Simulation summary

Compound & Symmetry & Theory & Surface energy [J/m2] \\
\hline
Ti$_5$Sc$_2$Ge$_2$N$_{10}$(001) surface & P2/m & r2SCAN+rVV10 & 0.25 \\